DFT results

crystal & symmetry & method & result \\
\hline
Ge7 P10 Sr1 & P1 & DFT (r2SCAN) & cell volume V 393.3 Å³; number of atoms in the cell 18 \\
Al2 Co3 Ga1 & P3̄m1 & PET-OMAD-S (machine-learned potential) & unit-cell volume (6 atoms) 67.80 Å³ \\